DFT results

formula  space group  method  unit cell volume [Å³]  number of atoms in the cell
tetragonal BaSrSnO₄  P4/nmm  DFT-HSE06  217.8  14